compound & symmetry & system & method & remark & result \\
\hline
rhombohedral Ca₂LaMg₂In₂ & R3̄m, no. 166 & - & r2SCAN meta-GGA & - & In-site Vzz 2.74 ×10²¹ V/m² \\
trigonal KSrBiI₆ & P312, no. 149 & fixed KCaBiI₆ cell & HSE06 hybrid DFT & - & calculated energy gap 3.68 eV \\
C12H14CoN4O6 & P-1 & - & r2SCAN+rVV10 & - & Curie-Weiss temperature θCW -0.74 K \\
MnPd2Ag & I4/mmm & (213) surface & r2SCAN meta-GGA & - & γ_surf 1.49 J/m^2 \\
PtSn & P63/mmc & on the lattice of TiSn & PET-OMat-S (machine-learned potential) & - & frequency of the lowest Γ-point optical mode (negative values denote imaginary frequencies) 46.68 cm⁻¹ \\
RhSnTe & P21/c & electrons & HSE06 + SOC & - & Seebeck coefficient (1e+18 cm⁻³ doping, 600 K) -442 μV/K; Seebeck coefficient (1e+19 cm⁻³ doping, 600 K) -444 μV/K; Seebeck coefficient (1e+20 cm⁻³ doping, 600 K) -261 μV/K; Seebeck coefficient (1e+21 cm⁻³ doping, 600 K) -104 μV/K \\
tetragonal HfTiO₄ & I4₁/amd, no. 141 & (112)-oriented surface & r2SCAN meta-GGA & - & γ_surf 1.09 J/m^2 \\
tetragonal K₂TeBr₄I₂ & I4/m, no. 87 & biaxially strained by +3% in the (001) plane & r2SCAN meta-GGA & - & a-axis length 7.866 angstrom; unit-cell edge length c 11.26 angstrom; D_calc 3.714 g/cc; average nearest-neighbor distance 2.943 angstrom; shortest Br–X distance (X in the first shell) 2.729 angstrom; maximum first-shell Br–neighbour separation r_max 2.729 angstrom \\
Ca2RhB10 & Pbam & - & r2SCAN meta-GGA & - & nearest-neighbour spacing d(B–B) 1.66 angstrom; first-neighbor distance r(Rh–B) 2.21 angstrom; first-neighbor distance r(Ca–B) 2.93 angstrom \\
Pb3ZnSnS5 & R3m & - & AM05 & - & D(E) averaged from about 0.2 eV below to about 0.2 eV above EF 0.016 states/eV per atom \\
tetragonal CuZn₂GaTe₄ & I4̄2m, no. 121 & - & HSEsol & without LO-TO splitting & top zone-centre optical mode 210 cm⁻¹ \\
MnAu2Ga & Fm-3m & (110) surface, 6.7 Å film & HSE06 hybrid DFT & doubtful: it includes the strain energy of another functional's geometry & γ_surf 0.70 J/m^2 \\
cubic MgZr₃N & Pm3̄m, no. 221 & - & MACE-MPA-0 (machine-learned potential) & - & ΔHf -0.75 eV/atom \\
β-cristobalite-type GeO2 & I-42d & -1.2% uniaxial strain along [001] & r2SCAN meta-GGA & - & E(ε) − E(0) 0.268 meV/atom; stress along the uniaxial loading direction (positive for tension) -0.402 GPa \\
rock-salt ZrO & Fm3̄m, no. 225 & - & MS0 & - & calculated energy gap 0.00 eV \\
Ta₃Mo & - & (001) film, ~11 Å thick ({332} of the parent cubic lattice) & DFT (PBEsol) & - & work function Φ 4.03 eV \\